Computed values

B4CrMo3 [Imm2, orthorhombic]
functional: r²SCAN + spin-orbit coupling
Cr orbital moment for magnetization along the c axis: -0.007 μ_B